DFT results

r2SCAN gives LiLa2Ir4Ge3 (P-4m2, No. 115) a ρλ along the worst axis of 25.7 ×10⁻¹⁶ Ω m².
r2SCAN predicts that CaYCo4Ge4 (P4/mmm) has a zz component of the Ca electric-field-gradient tensor in its principal axis system of -1.29 ×10²¹ V/m², an electric field gradient asymmetry η at the calcium nucleus of 0.00, a magnitude of e²qQ/h at the Ca site of 1.28 MHz, a position of the highest-frequency peak in the calcium NQR spectrum of 0.274 MHz, a zz component of the Y electric-field-gradient tensor in its principal axis system of -2.40 ×10²¹ V/m² and an electric field gradient asymmetry η at the yttrium nucleus of 0.00.
r2SCAN+rVV10 predicts that ordered Hg0.5Cd0.5Te (Cm, No. 8) has a mean Bader basin volume V_Bader of Hg of 29.9 Å3, a mean Bader basin volume V_Bader of Cd of 24.7 Å3 and a mean Bader basin volume V_Bader of Te of 42.0 Å3.
r2SCAN gives PdAuO2 (P6_3/mmc, No. 194) an ωp of 2.05 eV, an rms Fermi velocity ⟨v_F²⟩^(1/2) of 2.66 ×10⁵ m/s, a ρ0λ product of 33.7 ×10⁻¹⁶ Ω m², a lowest free-carrier plasma energy of 0.94 eV, a largest intraband plasma frequency of 2.41 eV and a ρ × λ (best axis) of 24.4 ×10⁻¹⁶ Ω m².
PBEsol predicts that magnesium on the manganese site (Mg_Mn) in MnNiF6 (R-3, No. 148) (1 of 4 replaced) has a substitution energy E_sub of -0.39 eV.
r2SCAN+rVV10 gives Te17Se12 (P1, No. 1) a theoretical minimum vertical gap between the valence and conduction bands of 0.71 eV and a theoretical band gap in the presence of spin-orbit coupling of 0.58 eV.
BLYP gives Ta5B6 (Cmmm, No. 65) (remark: doubtful: it includes the strain energy of another functional's geometry) a ΔEf of -0.60 eV per atom.
r2SCAN predicts that Ca2MgIn (Cmcm, No. 63) has a magnitude of e²qQ/h at the Mg site of 6.50 MHz, a position of the highest-frequency peak in the magnesium NQR spectrum of 1.90 MHz, a zz component of the In electric-field-gradient tensor in its principal axis system of -3.83 ×10²¹ V/m², an electric field gradient asymmetry η at the indium nucleus of 0.51, a magnitude of e²qQ/h at the In site of 71.5 MHz and a position of the highest-frequency peak in the indium NQR spectrum of 11.7 MHz.
r2SCAN gives La3CoSiS7 (P63) a m*h,∥c of 1.4 m₀.
r2SCAN predicts that Pd4Ag3Sn (I4/mmm, No. 139) has a ρλ along the worst axis of 17.4 ×10⁻¹⁶ Ω m².
r2SCAN predicts that TiTcFeSb (F-43m, No. 216) has an average electron effective mass of 1.30 m₀.
PBEsol gives a neutral aluminum vacancy (V_Al) in Y4AlSe2 (P2_1/m, No. 11) (28-atom cell, chemical potentials of the pure elements) (remark: doubtful: it relaxed to a cell whose proportions differ from the given one's by over 8%) a defect formation energy of 1.74 eV.
TM gives a neutral gallium vacancy (V_Ga) (site 3 of 4) in ordered GaTe0.25Se0.75 (Pmn2_1, No. 31) (32-atom cell, chemical potentials of the pure elements) (remark: doubtful: it includes the strain energy of another functional's geometry) a defect formation energy of 2.20 eV.
r2SCAN+U gives A-site-ordered perovskite BaLaCo2O6 (P4/mmm) a magnitude of e²qQ/h at the La site of 17.8 MHz, a position of the highest-frequency peak in the lanthanum NQR spectrum of 3.82 MHz, a zz component of the Co electric-field-gradient tensor in its principal axis system of 14.3 ×10²¹ V/m², an electric field gradient asymmetry η at the cobalt nucleus of 0.00, a magnitude of e²qQ/h at the Co site of 145 MHz and a position of the highest-frequency peak in the cobalt NQR spectrum of 31.1 MHz.
r2SCAN gives BiAl2S4 (P4/nnc, No. 126) (evaluated at temperature T = 600 K) a median phonon group velocity (heat-carrying modes, minimum-κ direction) of 1.6 km/s and a median relaxation time τ of the heat carriers in the most thermally resistive direction of 23 ps.
r2SCAN+U and HSE06 predicts that ZnCo2F6 (P-31m, No. 162) has an electronic dielectric constant of 2.41, a phonon contribution to the static permittivity of 4.35, a refractive index n of 1.55, a birefringence of 0.048, a reflectance R (hν < Eg) of 0.047 and an αel of 7.82 Å³ per formula unit.
r2SCAN+rVV10 with HSE06 band edges gives the AgCl (100)/MgSe (100) interface a barrier height for holes going from AgCl to MgSe of -0.801 eV and a barrier height for electrons going from MgSe to AgCl of -0.979 eV.
r2SCAN+U+rVV10 gives Ag2MnSnBr6 (R-3, No. 148) an average volume per atom of 28.1 Å^3/atom.
r2SCAN with HSE06 band edges gives zirconium on the lanthanum site (Zr_La) in La2SiO5 (C2/c, No. 15) (8f site at (0.15, 0.12, 0.83), most favorable growth conditions for the defect) a formation energy E_f of the defect with charge +1 for a Fermi level at the top of the valence band of -3.63 eV, a formation energy E_f of the defect with charge 0 for a Fermi level at the top of the valence band of 1.71 eV and a formation energy E_f of the defect with charge -1 for a Fermi level at the top of the valence band of 7.74 eV.
r2SCAN+U predicts that BaV8O16 (P-1, No. 2) has a zz component of the Ba electric-field-gradient tensor in its principal axis system of 5.81 ×10²¹ V/m², an electric field gradient asymmetry η at the barium nucleus of 0.84, a magnitude of e²qQ/h at the Ba site of 33.2 MHz and a position of the highest-frequency peak in the barium NQR spectrum of 18.4 MHz.
r2SCAN+D3(BJ) gives PtSeSO8 (Cm) a wavenumber of the lowest-lying optical phonon at the Brillouin zone centre (negative if imaginary) of 72.66 1/cm.
HSE06 gives gehlenite Ca2Al2SiO7 an electronic dielectric constant of 2.77, a refractive index n of 1.66, a birefringence of 0.023, a reflectance R (hν < Eg) of 0.062 and an αel of 13.1 Å³ per formula unit. In experiments on it, the refractive index is 1.669 (gehlenite, at 589 nm) and the size of the birefringence is 0.011 (gehlenite).
PET-MAD-S 1.6 (machine-learned potential) predicts that Li2ThGeSe2S2 (P2/m) has a compression modulus of 42 GPa.
HISS gives Li2PbGeCl6 (R3, No. 146) (remark: without LO-TO splitting) a highest optical phonon frequency at Γ of 310 1/cm.